DFT results

compound  space group  theory  result
Ba2Zn4GaSi3  P-4m2  r2SCAN meta-GGA  stiffness coefficient c11 103 GPa; stiffness coefficient c12 37.2 GPa; stiffness coefficient c13 46.8 GPa; stiffness coefficient c33 102 GPa; stiffness coefficient c44 37.7 GPa; stiffness coefficient c66 44.3 GPa
BaAg2VSe3S  P1  r²SCAN+rVV10  stiffness coefficient c45 0.5 GPa; stiffness coefficient c46 -1.5 GPa; stiffness coefficient c56 2.1 GPa